Calculated properties

Formula & Space group & Functional & Result \\
\hline
SbGaSe2Te & R3m & PBE+D3(BJ) & conventional cell volume (hexagonal axes, 15 atoms) 375.4 Å³ \\
Y4C3 & I-43d & SevenNet-l3i5 (machine-learned potential) & conventional cell volume (28 atoms) 480.9 Å³ \\
Ge2InNbO6 & P4/mmm & DFT (PBEsol) & conventional cell volume (Z = 1) 131.1 Å³ \\
Al2AsBi & R3m & PET-OMAD-S (machine-learned potential) & conventional cell volume (hexagonal axes) 325.3 Å³; number of atoms in the cell 12; volume per atom 27.11 Å³ \\
Na2O7Sb4 & C2/c & r2SCAN meta-GGA & conventional cell volume 953.7 Å³; number of formula units Z 4 \\
Cu13Nb9O36Ta3 & P1 & r2SCAN meta-GGA & conventional cell volume (61 atoms) 835.7 Å³; volume per atom 13.70 Å³ \\
AgPd3 & R-3m & DFT (PBEsol) & conventional cell volume (hexagonal axes) 180.0 Å³; number of formula units Z 3 \\
Ba3N28Si16Y2Zr2 & P3m1 & r2SCAN meta-GGA & conventional cell volume 605.4 Å³; number of formula units Z 1; volume per atom 11.87 Å³ \\
RbSc2Se4Tl & P-6m2 & r2SCAN meta-GGA & conventional cell volume (8 atoms) 215.0 Å³ \\
GeO5OsSr & C2/c & r2SCAN meta-GGA & conventional cell volume 416.0 Å³; number of atoms in the cell 32; volume per atom 13.00 Å³ \\
AgBiO2 & R-3m & revPBE+D3(BJ) & conventional cell volume (hexagonal axes) 220.4 Å³; number of atoms in the cell 12; volume per atom 18.37 Å³ \\
Ag3Cu3Sb2Sn2 & Pm & vdW-DF2 & conventional cell volume 232.4 Å³; number of atoms in the cell 10; volume per atom 23.24 Å³ \\